triclinic BiCoO$_5$As (space group P-1) by r²SCAN+U → electron m* at 8° relative to the a axis 0.99 m₀, electron effective mass m$_e$* at 13° from the (001) normal 1.4 m₀, effective mass of electrons (13° from the normal to the a–c plane) 2.9 m₀
triclinic C$_{17}$H$_{12}$BrClN$_2$O (space group P-1) by r²SCAN+rVV10 → electron m* at 2° relative to the a axis 13 m₀, electron effective mass m$_e$* (5° off the b-axis) 23 m₀
monoclinic C$_{18}$H$_{14}$ClNO$_2$ (space group P2$_1$) by r²SCAN+rVV10 → conduction-band effective mass along b 26 m₀
tetragonal BaFe$_2$CmO$_5$ (space group P4/mmm) by r²SCAN+U → ab-plane effective electron mass 6.9 m₀, electron effective mass along the c axis 6.6 m₀